TlPaO$_{3}$ (Pm-3m)
functional: r2SCAN, harmonic
upper edge divided by lower edge of the lowest-frequency gap in the r2SCAN phonon spectrum (set to 1 without a gap): 1.56
zero-point vibrational energy (ZPVE) from the r2SCAN meta-GGA: 40.1 meV per atom
DFT (r2SCAN) vibrational entropy at T = 298 K: 167.0 J/(mol K)
r2SCAN octahedral tilt mode frequency (negative if imaginary): 76 cm⁻¹

MgPt$_{2}$Ni (Cmmm), +4.5% shear strain between [010] and [100]
functional: PBEsol+DMFT
Sommerfeld constant: 16.164 mJ/(mol K²)

RbMo2PoO8 (C2/c)
functional: r²SCAN
convex hull distance ΔE$_{hull}$: 64 meV per atom
cohesive energy (E$_{coh}$): 4.95 eV atom⁻¹
density of states at the Fermi energy: 0.19 per eV per atom
unrenormalised electronic heat capacity coefficient: 5.5 mJ/(mol K²)
density ρ: 6.30 g/cm^3
spin-orbit-corrected formation energy per atom: -1.838 eV atom⁻¹

filled skutterudite PrRu₄Sb₁₂
functional: r²SCAN
remark: 4f levels left out
convex hull distance ΔE$_{hull}$: 0.0 meV per atom
density of states at the Fermi energy: 0.49 per eV per atom
unrenormalised electronic heat capacity coefficient: 19.7 mJ/(mol K²)
density ρ: 8.19 g/cm^3
spin-orbit-corrected formation energy per atom: -0.378 eV atom⁻¹
lab value: Sommerfeld coefficient 59 mJ/(mol K²) (filled skutterudite, approximate, specific heat)

LaAg$_{4}$ZnAl$_{2}$ (R-3m)
functional: r²SCAN
convex hull distance ΔE$_{hull}$: 113 meV per atom
cohesive energy (E$_{coh}$): 3.19 eV atom⁻¹
density of states at the Fermi energy: 0.42 per eV per atom
unrenormalised electronic heat capacity coefficient: 8.00 mJ/(mol K²)
density ρ: 7.31 g/cm^3

CoAu2NiIn (P3m1), on the lattice of CoAu2AgIn
functional: PBEsol+DMFT
Sommerfeld constant: 117.15 mJ/(mol K²)

Pb$_{6}$As$_{2}$PI$_{3}$ (C2/m)
functional: r2SCAN+rVV10
convex hull distance ΔE$_{hull}$: 0.0 meV per atom
cohesive energy (E$_{coh}$): 3.08 eV atom⁻¹
density of states at the Fermi energy: 0.03 per eV per atom
unrenormalised electronic heat capacity coefficient: 0.7 mJ/(mol K²)
density ρ: 7.77 g/cm^3
spin-orbit-corrected formation energy per atom: -0.277 eV atom⁻¹

Ni₂HoGe₂ (I4/mmm, #139)
functional: r²SCAN
convex hull distance ΔE$_{hull}$: 0.0 meV per atom
density of states at the Fermi energy: 0.60 per eV per atom
unrenormalised electronic heat capacity coefficient: 7.10 mJ/(mol K²)
density ρ: 9.04 g/cm^3